DFT results

- NiSbO2 (C2221): DFT (PBEsol) net magnetic moment 0.26 μB/atom
- orthorhombic PbSr (Cmcm, No. 63): DFT (r2SCAN) net magnetic moment 0.00 μB/atom
- SmNi2P2 (Fmmm): WC net magnetic moment 0.00 μB/atom
- orthorhombic IrNiMg (Cmcm, No. 63): DFT (PBEsol) net magnetic moment 0.00 μB/atom
- triclinic Al₄In₄Cu₈OTe₁₅ (P1, No. 1): HSEsol net magnetic moment 0.00 μB/atom
- NaTaWO6 (Cc): hybrid DFT (HSE06) net magnetic moment 0.00 μB/atom
- ZnV4S8 (F-43m): DFT (r2SCAN) net magnetic moment 0.46 μB/atom
- Bi4As2S3 (C2/m): HSE06+D3 net magnetic moment 0.00 μB/atom
- V6NiRh5 (Immm): DFT (r2SCAN) net magnetic moment 0.00 μB/atom
- trigonal Cd₃Te₂S (P3m1, No. 156): DFT (r2SCAN) net magnetic moment 0.00 μB/atom
- orthorhombic Fe₂ScO₅B (Pbam, No. 55): r²SCAN+U net magnetic moment 0.44 μB/atom
- BeCdSi2P4 (I-42m): DFT (r2SCAN) net magnetic moment 0.00 μB/atom
- tetragonal Al₃Pd₂Co (P4/mmm, No. 123), (110) facet, d_slab = 8.2 Å: DFT (PBEsol) net magnetic moment 0.05 μB/atom
- tetragonal MnCs₃O₄ (I4̄2m, No. 121): PBEsol+SOC net magnetic moment 0.25 μB/atom
- Ag3PbZn2O6 (C2/m): r²SCANh net magnetic moment 0.08 μB/atom
- orthorhombic Zn₂NH₂F₃ (Cmcm, No. 63): hybrid DFT (HSE06) net magnetic moment 0.00 μB/atom